[r2SCAN+U] Cs2V4O9 (space group P42/m): magnitude of the V quadrupole coupling constant = 9.10 MHz, highest nuclear quadrupole resonance frequency of vanadium = 1.95 MHz